Computed values

| Crystal | Symmetry | Method | Remark | Result |
|---|---|---|---|---|
| Sr₄Se₃S | P2/c | r²SCAN + spin-orbit coupling | - | r2SCAN gap with the coupling 2.56 eV |
| V₂TaC₂ | R-3m | GGA-PBEsol | - | bulk modulus 255 GPa |
| Sc2Se3 | Fddd | r²SCAN | - | highest phonon frequency 307 cm-1; highest longitudinal phonon frequency at gamma 306 cm-1; mean phonon frequency 164 cm-1; Debye temperature of the mean phonon frequency 315 K; widest phonon gap 0 cm-1; zero point energy 30.5 meV/atom |
| tyrrellite (Co₂CuSe₄) | - | r²SCAN | metallic, and in good metals electrons carry most of the heat | bulk over shear modulus 2.68; longitudinal sound speed 4.78 km/s; transverse sound speed 2.38 km/s; mean sound speed 2.67 km/s; Debye temperature 306 K; minimum lattice thermal conductivity 0.78 W/(m K) |